Calculated properties

Sc₃Ru₂Al [P4/mmm] was studied in HSE06, where its unit cell volume equals 104.1 Å³, its number of atoms in the cell equals 6 and its volume per atom equals 17.35 Å³.

NbPd₃ [P6₃/mmc] was studied in PBEsol, where its unit cell volume (8 atoms) equals 120.0 Å³.

La₂Se₂HI [Pmm2] was studied in PBE+D3(BJ), where its unit cell volume equals 159.3 Å³ and its number of formula units Z equals 1.

Within PBEsol, InGaCuO₄ [Cm] is found to have a unit cell volume of 162.1 Å³ and a number of atoms in the cell of 14.

CuNbO₃ [C2/m] was studied in r²SCAN+D3(BJ), where its unit cell volume (40 atoms) equals 532.0 Å³.

Within r²SCANh, Lu6MnIn5O18 [Cm] is found to have a unit cell volume (Z = 2) of 791.4 Å³.

NaBiS₂ [P4/mmm] was studied in r²SCAN+D3(BJ), where its unit cell volume (4 atoms) equals 89.45 Å³.

Within PW91, half-Heusler ScNiBi [F4̄3m] is found to have a unit cell volume of 244.4 Å³, a number of formula units Z of 4 and a volume per atom of 20.37 Å³.

Within HSE06, Ba₁₀LaEu [I4/mmm] is found to have a unit cell volume (24 atoms) of 1499 Å³.

TiPd₅ [Cmmm] was studied in EAM (force field), where its unit cell volume (Z = 2) equals 184.6 Å³ and its volume per atom equals 15.38 Å³.

Within LDA, SrCaZrTiO₆ [I4̄] is found to have a unit cell volume of 241.0 Å³ and a number of formula units Z of 2.

Within PBE+D3(BJ), ZnIn₂Te₂Se₂ [Fmm2] is found to have a unit cell volume (28 atoms) of 857.8 Å³.